| crystal | symmetry | functional | result |
|---|---|---|---|
| BaLaBS4 | P21/m, no. 11 | DFT (r2SCAN) | rms displacement along one axis at 298 K (Ba) 0.114 Å; rms displacement along one axis at 298 K (La) 0.102 Å; rms displacement along one axis at 298 K (B) 0.099 Å; rms displacement along one axis at 298 K (S) 0.108 Å |
| Hf6Co5 | Immm, no. 71 | DFT (r2SCAN) | mean Bader basin volume (Hf) 15.2 Å³; mean Bader basin volume (Co) 18.7 Å³ |